Simulation summary

With r²SCAN+rVV10, we obtain for Fr2PdI2Cl4 (I4/mmm) an energy above hull of 0.0 meV/atom, a density of 5.32 g/cm³ and a formation energy with spin-orbit coupling of -1.339 eV/atom. With r2SCAN, we obtain for PuMgCaN$_3$ (P2$_1$/m) a plasma frequency of 1.54 eV, a rms Fermi velocity of 2.60 ×10⁵ m/s, a resistivity times mean free path of 59.3 ×10⁻¹⁶ Ω m², a lowest plasma frequency of 0.31 eV, a highest plasma frequency of 2.57 eV and a resistivity times mean free path along best axis of 22.1 ×10⁻¹⁶ Ω m². Calculations on V$_2$TaRbO$_8$ (Pnma) with r²SCAN shifted to the HSE06 gap yield a refractive index at 589 nm (along a) of 2.05, a refractive index at 589 nm (along b) of 2.04 and a refractive index at 589 nm (along c) of 2.06. Calculations on Pt$_6$Ca$_2$SiB (R$\bar{3}$m) with r2SCAN yield a shear modulus of 54.7 GPa, a Young's modulus of 147 GPa, a Poisson ratio of 0.35, a density of 12.4 g/cm³, a hydrostatic bulk modulus of 160 GPa and a universal anisotropy index of 0.82. Calculations on KSiSe3 (P-1) with HSE06 yield a calculated band gap of 2.3 eV. Calculations on Ru$_2$I$_3$Cl$_3$ (Pm) with r²SCAN+rVV10 yield a states at Fermi level with spin-orbit coupling of 0.18 per eV per atom. With r2SCAN, we obtain for MnNiCa$_3$O$_6$ (R$\bar{3}$c) ((11$\bar{2}$0) biaxial strain, ε = -3.6%) (remark: not the ground state) an onset of strong absorption (10 per μm) of 3.219 eV, an extinction coefficient at 589 nm of 0.007, a refractive index at 193 nm of 1.977 and an extinction coefficient at 193 nm of 0.791. Calculations on the Pt$_2$LaSr (0 1 1) surface (Amm2) (outermost layer half a plane of La, subsurface Sr) with r2SCAN yield a work function of 2.7 eV. With a fit to the RPA's screening (on r²SCAN's bands), we obtain for Ca$_2$Rb$_3$F$_7$ (I4/mmm) an inverse range of the screening of 1.41 Å⁻¹. With r²SCAN+rVV10, we obtain for SnAg$_2$SrSe$_2$S$_2$ (C2) (temp. 300 K) a median free path (heat carriers) of 6.4 nm, a median speed (heat carriers) of 1.5 km/s and a median lifetime (heat carriers) of 4.4 ps. With r2SCAN, we obtain for Sn$_3$Mg$_8$Ge (Pm$\bar{3}$m) an electron effective mass of 0.31 m_e. Experimentally, Mg2Sn0.75Ge0.25 (alloy, Fm-3m) has an electron mass of 3.5 m_e (polycrystal, 298 K, density-of-states, Sb-doped n-type, Seebeck and Hall). Calculations on BiIrAs (P2$_1$/c) with HSE06 + SOC yield a undoped Seebeck coefficient (300 K) of 120 μV/K, a undoped Seebeck coefficient (600 K) of 69 μV/K and a undoped Seebeck coefficient (900 K) of 35 μV/K. Calculations on PbFeB$_2$O$_6$ (R$\bar{3}$) with r²SCAN+U yield a wavelength (dip in reflectance) of 470 nm and a reflectance (dip in reflectance) of 13 %. With r2SCAN, we obtain for SrCo2Si (R-3m) a reflectance (450 nm) of 46 %, a reflectance (550 nm) of 50 %, a reflectance (633 nm) of 55 % and a reflectance (650 nm) of 58 %. Calculations on PtPd$_7$ (Fm$\bar{3}$m) with r2SCAN yield an electrons per atom (filled shells, Pd 4d) of 9.2, a band centre from the Fermi level (filled shells, Pd 4d) of -2.63 eV, an electrons per atom (filled shells, Pt 5d) of 8.9 and a band centre from the Fermi level (filled shells, Pt 5d) of -3.00 eV. With r2SCAN, we obtain for MnCrTi (Imma) a log moment slope with log volume of 3.93 and a hydrostatic bulk modulus of 138 GPa. Calculations on a F atom occupying an O lattice site (F$_{\mathrm{O}}$) in Sr$_2$BaO$_3$ (Immm) (2d position, fractional coordinates 0.5, 0, 0.5) with r²SCAN with HSE06 band edges (remark: further charges may be stable) yield a transition level above valence band (+1/0) of 3.92 eV and a transition level below conduction band (+1/0) of 0.01 eV. With r2SCAN, we obtain for HfLa$_2$SrO$_6$ (R3) a calculated non-polar reference's band gap of 4.62 eV. Calculations on Nd$_2$La$_5$O$_{10}$ (P6$_3$/mmc) with r2SCAN (remark: 4f moments left out; the magnetic order is undecided) yield a largest atomic moment of 0.25 μB and a magnetisation of 0.04 T. Calculations on the BeMgF$_4$ (1 1 2) surface (Cmcm) with r²SCAN+rVV10 yield a surface energy of 0.7 J/m2. With r2SCAN, we obtain for Hf3TaRu2 (P4/mmm) an interband ε2 (0.5 eV) of 51, an interband ε2 (0.75 eV) of 22, an interband ε2 (1 eV) of 26, an interband ε2 (1.25 eV) of 32, an interband ε2 (1.5 eV) of 29 and an interband ε2 (2 eV) of 23. Calculations on Zr6CO2N3 (C2/m) with r2SCAN yield an elastic constant (C44) of 162 GPa, an elastic constant (C55) of 156 GPa, an elastic constant (C66) of 118 GPa, an elastic constant (C15) of -40.6 GPa, an elastic constant (C25) of 38.9 GPa and an elastic constant (C35) of 0.8 GPa. With PBEsol+DMFT, we obtain for SnMoS$_2$Te$_2$ (P$\bar{3}$m1) a largest lasting moment of a d shell in the paramagnet of 0.077 μB, a largest instantaneous moment of a d shell of 1.773 μB and a mass enhancement of the quasiparticles of 1.052. With PBE+D3, we obtain for delta-Ni$_2$Si a formation energy of -0.6 eV/atom. As measured, it has a formation enthalpy of -34.1 kcal/mol, or -0.493 eV/atom (orthorhombic, 298 K). Calculations on holes in BaPd(SO4)2 (C2/m) with r²SCAN + SOC (remark: The undoped crystal's own electrons and holes change the coefficient by 10 μV/K or more up to 10¹⁸ per cm³ at 900 K, and the second set's often at heavier doping and lower temperature too. Those values hang on the gap, and on giving electrons and holes the same relaxation time. r2SCAN usually makes a gap too narrow. HSE06 gives these bands a gap of 3.32 eV; The holes are so heavy that they may hop rather than move in bands, which the calculation assumes) yield a Seebeck coefficient at 300 K (doping 1e+18 per cm³) of 762 μV/K, a Seebeck coefficient at 300 K (doping 1e+19 per cm³) of 564 μV/K, a Seebeck coefficient at 300 K (doping 1e+20 per cm³) of 365 μV/K and a Seebeck coefficient at 300 K (doping 1e+21 per cm³) of 159 μV/K. Calculations on Rh$_3$Mg$_2$Te (P$\bar{3}$m1) with r2SCAN yield a magnon bandwidth of 561 meV. Calculations on CaAgBi (P63/mmc) with r²SCAN+rVV10 yield a field gradient Vzz (Bi) of -30.5 ×10²¹ V/m², a field gradient's asymmetry (Bi) of 0.00, a quadrupole coupling size (Bi) of 311 MHz and a highest NQR line (Bi) of 51.9 MHz. Calculations on I4$_1$/a SrZnF$_4$(101) grown on I$\bar{4}$2d CuInS$_2$(101) with r²SCAN+rVV10 yield a work of separation of 1.03 J/m², a shortest distance across of 2.13 Å and an interface dipole of -0.225 eV. Calculations on Zn$_3$SrSb$_3$ (R$\bar{3}$) with r²SCAN+rVV10 yield a plasma frequency of 2.62 eV, a rms Fermi velocity of 4.83 ×10⁵ m/s, a resistivity times mean free path of 39.0 ×10⁻¹⁶ Ω m², a lowest plasma frequency of 1.67 eV, a highest plasma frequency of 2.98 eV and a resistivity times mean free path along best axis of 29.5 ×10⁻¹⁶ Ω m². Calculations on MgNb4VO12 (P1) with HSE06 yield a sizes of the largest moments within atomic spheres (V) of 2.04 μB. Calculations on Ru$_5$Ca$_2$B$_4$ (Fmmm) with r2SCAN yield a resistivity times mean free path along worst axis of 42.7 ×10⁻¹⁶ Ω m². With HSE06, we obtain for the Ag$_2$CaF$_4$ (2 4 1) surface (Cmmm) (outermost layer 2 F, subsurface CaAg$_2$, from the bulk band edges) a surface electron affinity of 4.3 eV.